Simulation summary

* monoclinic CuPS<sub>3</sub> in C2/m, monoclinic: DFT (r2SCAN) wavenumber of the highest-lying longitudinal polar phonon 592 cm⁻¹
* orthorhombic BiCdS<sub>2</sub>Cl in Pnma, orthorhombic: DFT (r2SCAN) wavenumber of the highest-lying longitudinal polar phonon 315 cm⁻¹
* orthorhombic BaHgS<sub>2</sub> in Pmc2<sub>1</sub>, orthorhombic: r2SCAN and r2SCAN+rVV10 wavenumber of the highest-lying longitudinal polar phonon 363 cm⁻¹
* triclinic Ba<sub>2</sub>Cu<sub>2</sub>VF<sub>12</sub> in P-1, triclinic: r2SCAN+U and HSE06 wavenumber of the highest-lying longitudinal polar phonon 696 cm⁻¹
* triclinic BaMgCo<sub>2</sub>F<sub>8</sub> in P-1, triclinic: r2SCAN+U and HSE06 wavenumber of the highest-lying longitudinal polar phonon 559 cm⁻¹
* orthorhombic CsDyCdTe<sub>3</sub> in Cmcm, orthorhombic: r2SCAN and r2SCAN+rVV10 wavenumber of the highest-lying longitudinal polar phonon 174 cm⁻¹
* monoclinic MnIn<sub>2</sub>F<sub>8</sub> in C2/m, monoclinic: r2SCAN+U and HSE06 wavenumber of the highest-lying longitudinal polar phonon 637 cm⁻¹
* orthorhombic Na<sub>2</sub>S·5H<sub>2</sub>O in Cmcm, orthorhombic: r2SCAN and r2SCAN+rVV10 wavenumber of the highest-lying longitudinal polar phonon 3582 cm⁻¹
* monoclinic Cu<sub>2</sub>HfTe<sub>3</sub> in C2/m, monoclinic: DFT (r2SCAN) wavenumber of the highest-lying longitudinal polar phonon 209 cm⁻¹
* orthorhombic ZnAlCrS<sub>4</sub> in Imma, orthorhombic: r2SCAN and PBEsol+U wavenumber of the highest-lying longitudinal polar phonon 435 cm⁻¹
* monoclinic Bi<sub>4</sub>Ti<sub>3</sub>O<sub>12</sub> in Cc, monoclinic: DFT (r2SCAN) wavenumber of the highest-lying longitudinal polar phonon 876 cm⁻¹
* tetragonal PtSe in P4<sub>2</sub>/m, tetragonal: DFT (r2SCAN) wavenumber of the highest-lying longitudinal polar phonon 261 cm⁻¹
* monoclinic Cu<sub>3</sub>In<sub>2</sub>(PO<sub>4</sub>)<sub>4</sub> in P2<sub>1</sub>/c, monoclinic: r2SCAN and HSE06 wavenumber of the highest-lying longitudinal polar phonon 1206 cm⁻¹
* cubic Ca<sub>6</sub>NbO<sub>8</sub> in Fm-3m, cubic: PBEsol+U wavenumber of the highest-lying longitudinal polar phonon 583 cm⁻¹
* zinc-blende GeSi: DFT (r2SCAN) wavenumber of the highest-lying longitudinal polar phonon 416 cm⁻¹
* tetragonal AgZn<sub>2</sub>AlS<sub>4</sub> in I-42m, tetragonal: DFT (r2SCAN) wavenumber of the highest-lying longitudinal polar phonon 483 cm⁻¹
* BaLa2Fe2O7 in I4/mmm: r2SCAN+U and HSE06 wavenumber of the highest-lying longitudinal polar phonon 655 cm⁻¹
* rhombohedral In<sub>3</sub>CrF<sub>6</sub> in R-3, rhombohedral: r2SCAN+U and HSE06 wavenumber of the highest-lying longitudinal polar phonon 523 cm⁻¹
* monoclinic LaVO<sub>4</sub> in P2<sub>1</sub>/c, monoclinic: DFT (r2SCAN) wavenumber of the highest-lying longitudinal polar phonon 943 cm⁻¹
* orthorhombic KClO<sub>3</sub> in Pnma, orthorhombic: DFT (r2SCAN) wavenumber of the highest-lying longitudinal polar phonon 1043 cm⁻¹
* monoclinic CsCu<sub>2</sub>ICl<sub>2</sub> in P2<sub>1</sub>/m, monoclinic: r2SCAN and r2SCAN+rVV10 wavenumber of the highest-lying longitudinal polar phonon 245 cm⁻¹
* CaAg2O4 in I41/a: DFT (r2SCAN) wavenumber of the highest-lying longitudinal polar phonon 651 cm⁻¹
* monoclinic BiF<sub>5</sub> in C2/c, monoclinic: r2SCAN and r2SCAN+rVV10 wavenumber of the highest-lying longitudinal polar phonon 630 cm⁻¹
* Ag3AsO4 in C2/c: DFT (r2SCAN) wavenumber of the highest-lying longitudinal polar phonon 810 cm⁻¹